Q: What does r²SCAN give for Au4 Ba8 Pt1 [#166] (remark: metallic, and in good metals electrons carry most of the heat)?
A: The Pugh's ratio B/G is 2.07, the longitudinal sound velocity is 2.24 km s⁻¹, the S-wave velocity VS is 1.21 km s⁻¹, the mean sound velocity vm is 1.36 km s⁻¹, the TD is 114 K and the minimum lattice contribution to the thermal conductivity is 0.21 W/m-K.

Q: What does r²SCAN give for Al4 Au1 Ca2 Pd3 [#115] (remark: metallic, and in good metals electrons carry most of the heat)?
A: The Pugh's ratio B/G is 4.70, the longitudinal sound velocity is 4.42 km s⁻¹, the S-wave velocity VS is 1.80 km s⁻¹, the mean sound velocity vm is 2.04 km s⁻¹, the TD is 226 K and the minimum lattice contribution to the thermal conductivity is 0.62 W/m-K.

Q: What does r²SCAN give for VMn3Ir4 [Pmmm] (remark: metallic, and in good metals electrons carry most of the heat)?
A: The Pugh's ratio B/G is 1.87, the longitudinal sound velocity is 5.18 km s⁻¹, the S-wave velocity VS is 2.90 km s⁻¹, the mean sound velocity vm is 3.23 km s⁻¹, the TD is 402 K and the minimum lattice contribution to the thermal conductivity is 1.1 W/m-K.

Task: estimate the r²SCAN result for Al4 Ca1 Sc1 [#216] (remark: metallic, and in good metals electrons carry most of the heat).
Answer: Pugh's ratio B/G 1.35, longitudinal sound velocity 7.43 km s⁻¹, S-wave velocity VS 4.53 km s⁻¹, mean sound velocity vm 5.01 km s⁻¹, TD 554 K and minimum lattice contribution to the thermal conductivity 1.3 W/m-K

Q: What does r²SCAN give for In1 Pd4 Sc5 [#123] (remark: metallic, and in good metals electrons carry most of the heat)?
A: The Pugh's ratio B/G is 2.73, the longitudinal sound velocity is 4.84 km s⁻¹, the S-wave velocity VS is 2.40 km s⁻¹, the mean sound velocity vm is 2.70 km s⁻¹, the TD is 302 K and the minimum lattice contribution to the thermal conductivity is 0.76 W/m-K.

Q: What does r²SCAN give for Pt3 Si5 Zn1 [#15] (remark: metallic, and in good metals electrons carry most of the heat)?
A: The Pugh's ratio B/G is 5.51, the longitudinal sound velocity is 4.71 km s⁻¹, the S-wave velocity VS is 1.80 km s⁻¹, the mean sound velocity vm is 2.04 km s⁻¹, the TD is 242 K and the minimum lattice contribution to the thermal conductivity is 0.73 W/m-K.

Task: estimate the r2SCAN+U result for FeF3 [Pm-3m].
Answer: Pugh's ratio B/G 2.19, longitudinal sound velocity 7.51 km s⁻¹, S-wave velocity VS 4.00 km s⁻¹, mean sound velocity vm 4.47 km s⁻¹, TD 548 K and minimum lattice contribution to the thermal conductivity 1.5 W/m-K

Task: estimate the r²SCAN result for Cu3 F1 S3 Te1 [#160].
Answer: Pugh's ratio B/G 3.27, longitudinal sound velocity 4.41 km s⁻¹, S-wave velocity VS 2.05 km s⁻¹, mean sound velocity vm 2.31 km s⁻¹, TD 260 K and minimum lattice contribution to the thermal conductivity 0.68 W/m-K

Q: What does r²SCAN give for As2 Cu1 Hf1 [#129] (remark: metallic, and in good metals electrons carry most of the heat)?
A: The Pugh's ratio B/G is 2.50, the longitudinal sound velocity is 4.39 km s⁻¹, the S-wave velocity VS is 2.24 km s⁻¹, the mean sound velocity vm is 2.51 km s⁻¹, the TD is 293 K and the minimum lattice contribution to the thermal conductivity is 0.76 W/m-K.

Task: estimate the r2SCAN+rVV10 result for Eu1 Ge1 K2 Se5 [#14].
Answer: Pugh's ratio B/G 1.99, longitudinal sound velocity 3.24 km s⁻¹, S-wave velocity VS 1.78 km s⁻¹, mean sound velocity vm 1.98 km s⁻¹, TD 193 K and minimum lattice contribution to the thermal conductivity 0.41 W/m-K

Task: estimate the r2SCAN+rVV10 result for C8H8CuN6O4 [P21/c].
Answer: Pugh's ratio B/G 2.42, longitudinal sound velocity 3.77 km s⁻¹, S-wave velocity VS 1.94 km s⁻¹, mean sound velocity vm 2.18 km s⁻¹, TD 303 K and minimum lattice contribution to the thermal conductivity 0.93 W/m-K

Task: estimate the r2SCAN+rVV10 result for As4 Ba3 Pt2 Zn2 [#164] (remark: metallic, and in good metals electrons carry most of the heat).
Answer: Pugh's ratio B/G 2.14, longitudinal sound velocity 3.92 km s⁻¹, S-wave velocity VS 2.10 km s⁻¹, mean sound velocity vm 2.35 km s⁻¹, TD 239 K and minimum lattice contribution to the thermal conductivity 0.53 W/m-K

Q: What does r²SCAN give for As1 Fe1 P1 [#14]?
A: The Pugh's ratio B/G is 1.15, the longitudinal sound velocity is 7.45 km s⁻¹, the S-wave velocity VS is 4.73 km s⁻¹, the mean sound velocity vm is 5.20 km s⁻¹, the TD is 646 K and the minimum lattice contribution to the thermal conductivity is 1.6 W/m-K.

Task: estimate the r²SCAN result for Mg1 Pd9 Ti2 [#123] (remark: metallic, and in good metals electrons carry most of the heat).
Answer: Pugh's ratio B/G 2.51, longitudinal sound velocity 5.13 km s⁻¹, S-wave velocity VS 2.62 km s⁻¹, mean sound velocity vm 2.93 km s⁻¹, TD 355 K and minimum lattice contribution to the thermal conductivity 0.95 W/m-K

Q: What does r²SCAN give for B1 Cu2 Rh4 Y2 [#139] (remark: metallic, and in good metals electrons carry most of the heat)?
A: The Pugh's ratio B/G is 2.62, the longitudinal sound velocity is 5.17 km s⁻¹, the S-wave velocity VS is 2.60 km s⁻¹, the mean sound velocity vm is 2.92 km s⁻¹, the TD is 354 K and the minimum lattice contribution to the thermal conductivity is 0.96 W/m-K.

Task: estimate the r²SCAN result for Sb1 Ti1 Zn1 [#129] (remark: metallic, and in good metals electrons carry most of the heat).
Answer: Pugh's ratio B/G 1.68, longitudinal sound velocity 4.82 km s⁻¹, S-wave velocity VS 2.77 km s⁻¹, mean sound velocity vm 3.08 km s⁻¹, TD 343 K and minimum lattice contribution to the thermal conductivity 0.81 W/m-K

Task: estimate the r2SCAN+rVV10 result for C5H9ErN2O8 [C2221].
Answer: Pugh's ratio B/G 3.15, longitudinal sound velocity 5.10 km s⁻¹, S-wave velocity VS 2.41 km s⁻¹, mean sound velocity vm 2.71 km s⁻¹, TD 375 K and minimum lattice contribution to the thermal conductivity 1.2 W/m-K

Q: What does r²SCAN give for Co1 Mn1 Rh1 Sb1 [#216] (remark: metallic, and in good metals electrons carry most of the heat)?
A: The Pugh's ratio B/G is 2.44, the longitudinal sound velocity is 5.28 km s⁻¹, the S-wave velocity VS is 2.72 km s⁻¹, the mean sound velocity vm is 3.04 km s⁻¹, the TD is 370 K and the minimum lattice contribution to the thermal conductivity is 0.99 W/m-K.

Task: estimate the r²SCAN result for Bi1 O4 Sc1 [#65].
Answer: Pugh's ratio B/G 2.09, longitudinal sound velocity 6.30 km s⁻¹, S-wave velocity VS 3.41 km s⁻¹, mean sound velocity vm 3.80 km s⁻¹, TD 483 K and minimum lattice contribution to the thermal conductivity 1.3 W/m-K

Task: estimate the r2SCAN+rVV10 result for Sc2Te3 [P21/m].
Answer: Pugh's ratio B/G 1.65, longitudinal sound velocity 3.64 km s⁻¹, S-wave velocity VS 2.10 km s⁻¹, mean sound velocity vm 2.34 km s⁻¹, TD 224 K and minimum lattice contribution to the thermal conductivity 0.45 W/m-K

Task: estimate the r²SCAN result for ThOs4As12 [Im-3].
Answer: Pugh's ratio B/G 1.42, longitudinal sound velocity 5.36 km s⁻¹, S-wave velocity VS 3.23 km s⁻¹, mean sound velocity vm 3.57 km s⁻¹, TD 402 K and minimum lattice contribution to the thermal conductivity 0.94 W/m-K

Q: What does r²SCAN give for As1 Ta1 Te1 [#71] (remark: metallic, and in good metals electrons carry most of the heat)?
A: The Pugh's ratio B/G is 1.75, the longitudinal sound velocity is 4.28 km s⁻¹, the S-wave velocity VS is 2.44 km s⁻¹, the mean sound velocity vm is 2.71 km s⁻¹, the TD is 291 K and the minimum lattice contribution to the thermal conductivity is 0.66 W/m-K.

Task: estimate the r²SCAN result for Ca2 Ga1 Ge3 Pt2 [#8] (remark: metallic, and in good metals electrons carry most of the heat).
Answer: Pugh's ratio B/G 1.94, longitudinal sound velocity 3.70 km s⁻¹, S-wave velocity VS 2.05 km s⁻¹, mean sound velocity vm 2.28 km s⁻¹, TD 254 K and minimum lattice contribution to the thermal conductivity 0.61 W/m-K

Q: What does r²SCAN give for Al5 Co4 Cu1 [#123] (remark: metallic, and in good metals electrons carry most of the heat)?
A: The Pugh's ratio B/G is 1.50, the longitudinal sound velocity is 7.19 km s⁻¹, the S-wave velocity VS is 4.27 km s⁻¹, the mean sound velocity vm is 4.73 km s⁻¹, the TD is 621 K and the minimum lattice contribution to the thermal conductivity is 1.7 W/m-K.

Task: estimate the r2SCAN+U result for Mg1 Mo2 O4 [#227].
Answer: Pugh's ratio B/G 3.68, longitudinal sound velocity 6.26 km s⁻¹, S-wave velocity VS 2.80 km s⁻¹, mean sound velocity vm 3.15 km s⁻¹, TD 409 K and minimum lattice contribution to the thermal conductivity 1.3 W/m-K

Task: estimate the r²SCAN result for Ge1 Ir1 La1 N1 [#129] (remark: metallic, and in good metals electrons carry most of the heat).
Answer: Pugh's ratio B/G 2.06, longitudinal sound velocity 5.11 km s⁻¹, S-wave velocity VS 2.78 km s⁻¹, mean sound velocity vm 3.10 km s⁻¹, TD 355 K and minimum lattice contribution to the thermal conductivity 0.88 W/m-K

Task: estimate the r²SCAN result for Co5Ir2 [C2/m] (remark: metallic, and in good metals electrons carry most of the heat).
Answer: Pugh's ratio B/G 2.18, longitudinal sound velocity 5.24 km s⁻¹, S-wave velocity VS 2.79 km s⁻¹, mean sound velocity vm 3.12 km s⁻¹, TD 404 K and minimum lattice contribution to the thermal conductivity 1.1 W/m-K

Task: estimate the r²SCAN result for Al1 Ga2 Sc2 [#43] (remark: metallic, and in good metals electrons carry most of the heat).
Answer: Pugh's ratio B/G 1.61, longitudinal sound velocity 5.91 km s⁻¹, S-wave velocity VS 3.45 km s⁻¹, mean sound velocity vm 3.82 km s⁻¹, TD 430 K and minimum lattice contribution to the thermal conductivity 1.0 W/m-K

Q: What does r²SCAN give for CuRuO3 [Im-3] (remark: metallic, and in good metals electrons carry most of the heat)?
A: The Pugh's ratio B/G is 2.68, the longitudinal sound velocity is 7.18 km s⁻¹, the S-wave velocity VS is 3.58 km s⁻¹, the mean sound velocity vm is 4.02 km s⁻¹, the TD is 555 K and the minimum lattice contribution to the thermal conductivity is 1.7 W/m-K.

Task: estimate the r²SCAN result for Ga1 Pt1 Rh1 Ti1 [#119] (remark: metallic, and in good metals electrons carry most of the heat).
Answer: Pugh's ratio B/G 2.61, longitudinal sound velocity 5.23 km s⁻¹, S-wave velocity VS 2.64 km s⁻¹, mean sound velocity vm 2.95 km s⁻¹, TD 361 K and minimum lattice contribution to the thermal conductivity 0.98 W/m-K

Task: estimate the r2SCAN+rVV10 result for P1 Sb1 Sn1 Zn1 [#9].
Answer: Pugh's ratio B/G 1.79, longitudinal sound velocity 4.49 km s⁻¹, S-wave velocity VS 2.54 km s⁻¹, mean sound velocity vm 2.83 km s⁻¹, TD 283 K and minimum lattice contribution to the thermal conductivity 0.60 W/m-K

Q: What does r²SCAN give for La1 O12 Pd3 Rh4 [#204] (remark: metallic, and in good metals electrons carry most of the heat)?
A: The Pugh's ratio B/G is 2.67, the longitudinal sound velocity is 6.62 km s⁻¹, the S-wave velocity VS is 3.31 km s⁻¹, the mean sound velocity vm is 3.71 km s⁻¹, the TD is 499 K and the minimum lattice contribution to the thermal conductivity is 1.5 W/m-K.